- Sc₂Mo₃Si₄ [Pnma]: r²SCAN bulk modulus 178 GPa
- CsPd₂AlGe [P4/nmm]: r²SCAN+rVV10 bulk modulus 30 GPa
- Ca₂Bi₁₀O₁₇ [P1]: r²SCAN+rVV10 bulk modulus 41 GPa
- MgCoSnO4 [Imma]: r²SCAN+U bulk modulus 153 GPa